Simulation summary

Task: estimate the r2SCAN+D3(BJ) result for Mo2ReSSe5 in Cm (pressure: 8 GPa).
Answer: lattice parameter along the a axis 5.514 Å, b lattice parameter 9.570 Å, unit-cell edge length c 6.315 Å, volumetric mass density 8.380 g/cm³, average nearest-neighbor distance ⟨dNN⟩ 2.437 Å and d_min(Se–first shell) 2.490 Å

Q: What does AM05 give for BaLa3Zn2 in P4mm (remark: doubtful)?
A: The N(E) within ~0.2 eV of EF is 0.977 states/eV per atom.

Q: What does r2SCAN+rVV10 give for a-Si64C36 (2.618 g/cc) (remark: a learned potential made the glass; this method failed its lab check; its conductivities tend to be low)?
A: The κAF at 600 K is 1.07 W/mK.

Q: What does G0W0+BSE give for C2H2N2O in Pnma?
A: The binding energy E_bind of the lowest momentum-direct exciton is 3.455 eV, the first bright exciton energy EX is 6.306 eV and the n(589 nm) with excitonic effects is 1.564.